First-principles data

Calculations on the O self-interstitial in Mg5CdO6 in C2/m with HSE yield a transition level above valence band (0/-1) of 3.53 eV, a transition level below conduction band (0/-1) of 1.02 eV, a transition level above valence band (-1/-2) of 3.70 eV and a transition level below conduction band (-1/-2) of 0.85 eV.
With r²SCAN, we obtain for TiNb3Sn2B2 in P3m1 a resistivity times mean free path along worst axis of 26.0 ×10⁻¹⁶ Ω m².
Calculations on Au2HPS4 in P1 (with the lattice vectors of Ag2HPS4) with r²SCAN yield a lowest optical phonon at the zone centre (negative if imaginary) of 39.59 cm⁻¹, a mean electronic relative permittivity of 6.939 and a long-wavelength refractive index (mean over directions) of 2.634.
Calculations on aluminum monoselenide in P63/mmc with HSE yield a computed band gap of 1.81 eV.
Calculations on P-3m1 Ag2F(10-10) on P213 ZrOS(100) with r²SCAN+rVV10 yield a shortest distance across of 2.05 Å and an interface dipole of -0.43 eV.
With r²SCAN, we obtain for SrCuAu11 in C2/m an interband ε2 (3 eV) of 8.3 and an interband ε2 (5 eV) of 5.1.
Calculations on Sc3Zn3Al in Imm2 with r²SCAN yield an electrons per atom (filled shells, Sc 3d) of 2.0, a band centre from the Fermi level (filled shells, Sc 3d) of -1.40 eV, an electrons per atom (filled shells, Zn 3d) of 9.9, a band centre from the Fermi level (filled shells, Zn 3d) of -7.29 eV, an electrons per atom (filled shells, Al 3p) of 3.0 and a band centre from the Fermi level (filled shells, Al 3p) of -2.55 eV.
With r²SCAN, we obtain for HfCuIn in Cmcm a field gradient Vzz (Hf) of 4.92 ×10²¹ V/m², a field gradient's asymmetry (Hf) of 0.70, a quadrupole coupling size (Hf) of 401 MHz, a highest NQR line (Hf) of 81.5 MHz, a field gradient Vzz (Cu) of -0.77 ×10²¹ V/m² and a field gradient's asymmetry (Cu) of 0.88.
Calculations on LaIr3Si7 in R-3c with r²SCAN yield an elastic constant (C11) of 349 GPa, an elastic constant (C12) of 94.5 GPa, an elastic constant (C13) of 97.7 GPa, an elastic constant (C33) of 341 GPa, an elastic constant (C44) of 131 GPa and an elastic constant (C14) of -7.5 GPa.
With HSE, we obtain for Na2LiGaBr4 in Imma a computed band gap of 3.82 eV.
Calculations on Ti2RuAl3 in P3m1 with PET-OMAD-S (machine-learned potential) (remark: doubtful: the cell is unstable against strain in DFT) yield a bulk modulus of 116 GPa.
With r²SCAN, we obtain for SrCrCoP2 in I-4m2 a field gradient Vzz (P) of -2.71 ×10²¹ V/m² and a field gradient's asymmetry (P) of 0.44.
Calculations on MgPdAl in Pnma with r²SCAN yield an interband ε2 (0.5 eV) of 88, an interband ε2 (0.75 eV) of 68, an interband ε2 (1 eV) of 36, an interband ε2 (1.25 eV) of 26, an interband ε2 (1.5 eV) of 21 and an interband ε2 (2 eV) of 13.
Calculations on LaMg3Al2 in Immm with r²SCAN yield a states at the Fermi level per eV per atom of its element (La 5d) of 0.53, a states at the Fermi level per eV per atom of its element (La 4f) of 0.054 and a states at the Fermi level per eV per atom of its element (Al 3p) of 0.25.
With r²SCAN, we obtain for La6ScAg5 in Cmmm a shear modulus of 15.8 GPa, a Young's modulus of 42.9 GPa, a Poisson ratio of 0.35, a density of 6.95 g/cm³, a hydrostatic bulk modulus of 49.3 GPa and a universal anisotropy index of 0.44.
With GFN1-xTB (tight binding), we obtain for ordered BeTe0.75Se0.25 in Amm2 (remark: without LO-TO splitting) a highest zone-center phonon of 706 cm-1.
Calculations on HfLi2AgAuHg in Pc (m/n superlattice, m = 2, n = 2) with r²SCAN yield a density of 10.77 g/cm³, a mean distance to the nearest neighbour of 2.723 Å, a lattice constant a of 7.130 Å, a lattice constant b of 6.476 Å, a lattice constant c of 9.831 Å and a β of the conventional cell of 108.5 °.
Calculations on the (111) surface of Ba2OsH6 in Fm-3m (t_film = 13.8 Å) with OFR2 yield a surface energy of 0.45 J/m2.
Calculations on the 119Sn nuclear gamma resonance (NGR) spectrum of CuAu2Sn4 in C2/m with r²SCAN yield a mean isomer shift against CaSnO3 or SnO2 of 2.45 mm/s.
Calculations on Ni3As in Cmcm with r²SCAN yield a resistivity times mean free path along worst axis of 17.5 ×10⁻¹⁶ Ω m² and a spin polarisation of current of 27 %.
With r²SCAN+U+rVV10, we obtain for CdI2-type titanium dichloride a bulk modulus of 22 GPa.
Calculations on R-3c Ga2O3(01-12) on Fm-3m HfO2(110) with r²SCAN+rVV10 yield a work of separation of 2.12 J/m², a shortest distance across of 1.88 Å and an interface dipole of 0.839 eV.
With r²SCAN, we obtain for MnCoB2 in P21/m an elastic constant (C44) of 189 GPa, an elastic constant (C55) of 130 GPa, an elastic constant (C66) of 205 GPa, an elastic constant (C15) of 17.5 GPa, an elastic constant (C25) of 2.5 GPa and an elastic constant (C35) of 24.4 GPa.
Calculations on Ag2Zn5 in C2/m with r²SCAN yield a formation energy of -0.01 eV/atom.
With r²SCAN+rVV10, we obtain for Cd replacing Cr in cubic Laves phase NbCr2 (1-in-16 replacement) (remark: doubtful: it includes the strain energy of another functional's geometry) a substitution energy of 1.61 eV.
With RPBE, we obtain for the (111) surface of L12 scandium trialuminide an adsorption energy of whole N2 in RPBE of -0.27 eV.
Calculations on Ti3FeNi2 in P4/mmm with r²SCAN + SOC yield an orbital moments (spins along c, Ni) of 0.008 μB and an orbital moments (spins along a, Ni) of 0.003 μB.
With r²SCAN with HSE06 band edges, we obtain for HfZn2 on 4H-SiC(0001) (remark: this method failed its lab check) an electron barrier of 1.25 eV and a hole barrier of 1.88 eV.
Calculations on Cu3Ag5 in P4mm with r²SCAN yield a mean interband ε2 from 800 to 2500 nm of 8.4.
Calculations on 21H-SiC in P3m1 with r²SCAN yield an energy above hull of 0.0 meV/atom, a cohesive energy of 6.44 eV/atom and a density of 3.22 g/cm³. Experimentally, SiC (4H, P63mc) has a density of 3.208 g/cm³ (288 K). Experimentally, SiC (zinc blende, F-43m) has a cohesive energy of 6.141 eV per atom.
With r²SCAN+rVV10, we obtain for ordered Cd0.5Zn0.5Se in Pmn21 a percent change of axes for 1 percent of volume (a) of 0.38, a percent change of axes for 1 percent of volume (b) of 0.29 and a percent change of axes for 1 percent of volume (c) of 0.33.
With r²SCAN, we obtain for La2CuAl in P21/m a states at the Fermi level of 0.52 per eV per atom.